First-principles data

crystal; symmetry; method; result
MgAgGaS3; Cm; optPBE-vdW; unit-cell volume (12 atoms) 272.2 Å³
KGe2As2; R-3m; r2SCAN+rVV10; "unit-cell volume (hexagonal axes) 384.8 Å³; number of atoms in the cell 15"